At the r²SCAN + SOC level, SrCa2PN [P4/mmm] (remark: The undoped crystal's own electrons and holes change the coefficient by 10 μV/K or more up to 10¹⁸ per cm³ at 900 K, and the second set's often at heavier doping and lower temperature too. Those values hang on the gap, and on giving electrons and holes the same relaxation time. r2SCAN usually makes a gap too narrow. HSE06 gives these bands a gap of 1.17 eV) shows a S (undoped, 600 K) of -114 uV/K and a S (undoped, 900 K) of -98 uV/K.
According to DFT (r2SCAN), Ag4AsPS6 [Cm] has an enthalpy of formation of -0.2 eV atom⁻¹.
At the DFT (PBEsol) level, Mg3HgZn2S2Se4 [P1] shows a volume per atom of 24 A^3/atom.
At the r²SCAN+rVV10 level, orthorhombic Sr3Sn2O7(100)/tetragonal Ba2CaWO6(001) shows an interfacial work of separation of 2.19 J/m^2, a shortest distance across the interface of 1.99 Å and an interface dipole potential of -0.72 eV.